Ne (P6₃/mmc) | HSEsol | mean electron effective mass 0.76 m_e; vs measured: Ne (solid, Fm-3m): electron mass 0.5 m_e (from Wannier series of CH3I impurity, impurity exciton spectra)
K1 La1 O4 Si1 (Pnma) | r2SCAN | volume 13.9 Å³/atom
Ag1 Nb1 O5 Ti1 (P2₁/c) | r2SCAN | energy above competing phases 12 meV/atom | cohesive energy 6.07 eV/atom
titanium(III) oxide (011̄2) (R3̄c)/HfW₂(100) (Fd3̄m) interface | r2SCAN+rVV10 | work of separation 3.19 J/m² | shortest distance across 2.19 Å | contact potential -0.967 eV